Simulation summary

DFT (r2SCAN) predicts that NbNi4P16 in C2/c, monoclinic (remark: metallic, and in good metals electrons carry most of the heat) has a bulk modulus divided by modulus of rigidity of 1.49, a speed of longitudinal sound waves of 7.52 km s⁻¹, a speed of sound (transverse waves) of 4.47 km s⁻¹, a mean sound speed of 4.95 km s⁻¹, a Debye temperature of 601 K and a minimum lattice contribution to the thermal conductivity of 1.5 W/mK.
DFT (r2SCAN) predicts that Ba3In8Sn3 in Immm, orthorhombic has a density of states at the Fermi energy of 0.36 per eV per atom.
DFT (LDA) predicts that a (10-10)-oriented surface of AlTaTi in P63/mmc, hexagonal (7.9 Å film) (remark: doubtful: it includes the strain energy of another functional's geometry) has a surface energy per unit area of 2.79 J/m².
hybrid DFT (HSE06) gives Li6O12V5 in P1, triclinic a max. abs. magnetic moment per V atom (within atomic spheres) of 1.46 μ_B.
DFT (r2SCAN) predicts that MgAu5Ge in P4/mmm has a perceptual lightness L* of 89, an a* value of 0.00, a CIE 1976 b* coordinate of 10 and a chroma in the CIE L*a*b* colour space of 10.
r²SCAN+rVV10 predicts that a sheet of NbMoSe3Te in Pmn21 (2 layers) has a DOS within ~0.2 eV of E_F of 0.757 states/eV per atom.
DFT (r2SCAN) predicts that AsGaIn5N5 in Cm, monoclinic has a DOS within ~0.4 eV of E_F of 0.063 states/eV per atom.
r²SCAN+rVV10 predicts that Ba3P3Pd2 in Cmcm, orthorhombic has a worst-axis ρ_0λ of 488 ×10⁻¹⁶ Ω m².
rev-vdW-DF2 predicts that In2Se3S2 in Cm (remark: doubtful) has a hole eff. mass (directional harmonic avg.) of 0.366 mₑ.
r²SCAN+rVV10 with HSE06 band edges gives MoSSe on Bi2Te3 a conduction band lineup (MoSSe measured from Bi2Te3) of 1.36 eV.
DFT (PBEsol) gives Ge3Zr5 in P63/mcm, hexagonal a calculated density of 7.25 g cm⁻³, a formation energy with respect to competing phases of -8 meV/atom and a DOS at the Fermi level of 0.43 per eV per atom. When it is measured, the density is 7.29 g/cm³ (Mn5Si3 type, x-ray density).
hybrid DFT (HSE06) gives a substitutional Cr impurity at the Sc site in Al7N8Sc in Cm, monoclinic a (-/2-) double acceptor level above the valence band of 5.20 eV and a (-/2-) double acceptor level below the conduction band of 0.18 eV.